Computed values

We ran r²SCAN+rVV10 on BaSrZnTeO6 (P4_2/nnm) and found that its total magnetic moment is 0.00 μB/formula unit.

When Ca3(AsO4)2 (R-3m) is calculated with r²SCAN, the total magnetic moment is 0.00 μB/formula unit.

We ran r²SCAN on TaMnPt2 (Pmmm) and found that its total magnetic moment is 0.00 μB/formula unit.

We ran r²SCAN+rVV10 on HfTaSe4 (C2/m) and found that its total magnetic moment is 0.00 μB/formula unit.

We ran r²SCAN on PtGa (P-62m) and found that its total magnetic moment is 0.00 μB/formula unit.

When UPdIn (P-62m) is calculated with HSE06 (remark: other calculations of this phase find no net moment), the total magnetic moment is 2.33 μB/formula unit.

When alpha-PbO2 (Pbcn) is calculated with r²SCAN, the total magnetic moment is 0.00 μB/formula unit.

We ran optPBE-vdW on MoCo3 (Pmmn) (remark: another spin order may be lower) and found that its total magnetic moment is 1.38 μB/formula unit.

We ran LDA on NiOBr (Pmmn) and found that its total magnetic moment is 0.00 μB/formula unit.

When CsK(ClO4)2 (P4) is calculated with HSE06, the total magnetic moment is 0.00 μB/formula unit.

When gadolinium nickel borocarbide (GdNi2B2C) (I4/mmm) is calculated with r²SCAN, the total magnetic moment is 7.29 μB/formula unit.

When Hg2TaNbH2S4 (P3m1) is calculated with r²SCAN+rVV10, the total magnetic moment is 0.00 μB/formula unit.

We ran r²SCAN on Ba3BN3 (P4/mmm) and found that its total magnetic moment is 0.00 μB/formula unit.

When Ca27RuC26Se9 (P3m1) is calculated with B3LYP, the total magnetic moment is 0.00 μB/formula unit.

When Tl2BaF4 (I4/mmm) is calculated with r²SCAN+rVV10, the total magnetic moment is 0.00 μB/formula unit.

When NaHf2N3 (Cmc2_1) is calculated with r²SCAN, the total magnetic moment is 0.00 μB/formula unit.

When CaCu2Sn2 (C2/m) is calculated with r²SCAN, the total magnetic moment is 0.00 μB/formula unit.

We ran PW91 on Co2AgCu2 (R-3m) (remark: another spin order may be lower) and found that its total magnetic moment is 3.38 μB/formula unit.

We ran r²SCAN on LiMnNbO4 (Imma) (remark: not the ground state) and found that its total magnetic moment is 4.70 μB/formula unit.

When HfNb2VO8 (Cmmm) is calculated with r²SCAN (remark: another spin order may be lower), the total magnetic moment is 3.0 μB/formula unit.

When MgZrIrMn (F-43m) is calculated with MS2 (remark: another spin order may be lower), the total magnetic moment is 3.85 μB/formula unit.

We ran PBEsol on Co2InP (Pmmn) and found that its total magnetic moment is 0.00 μB/formula unit.

When Na2MnI6 (Fm-3m) is calculated with optB86b-vdW (remark: another spin order may be lower), the total magnetic moment is 3.13 μB/formula unit.

We ran r²SCAN+rVV10 on YNbPd2Se5 (Pmm2) (remark: the magnetic order is undecided) and found that its total magnetic moment is 0.00 μB/formula unit.